Formula & Functional & Shortest film–substrate distance [Å] & Interface dipole [eV] \\
\hline
DyH$_{2}$(110) [Fm$\bar{3}$m]/Ba$_{2}$ZnBi$_{2}$(011) [Ibam] & r²SCAN+rVV10 & 2.45 & -1.31 \\
Fm-3m HfN(100) on R-3m CuInO2(01-12) & r²SCAN+rVV10 & 2.13 & -1.53 \\
Cmcm TiSi2(021) on F-43m ZnS(110) & r²SCAN+rVV10 & 2.17 & 0.38 \\
Rh(111) [Fm$\bar{3}$m]/Ge$_{2}$Sb$_{2}$Te$_{5}$(0001) [P$\bar{3}$m1] & r²SCAN+rVV10 & 2.50 & 0.70 \\
NiGe(011) [Pnma]/BaO$_{2}$(110) [I4/mmm] & r²SCAN+rVV10 & 1.71 & 1.87 \\
Ti$_{2}$GaN(0001) [P6$_{3}$/mmc]/ZrS$_{2}$(0001) [P$\bar{3}$m1] & r²SCAN+rVV10 & 2.31 & -0.468 \\
Y$_{3}$Ge$_{4}$(001) [Cmcm]/CaAgAs(10$\bar{1}$0) [P$\bar{6}$2m] & r²SCAN+rVV10 & 2.55 & -0.56 \\
P-6c2 BaTiSi3O9(0001) on P3121 BaZnO2(10-10) & r²SCAN+rVV10 & 1.60 & 3.05 \\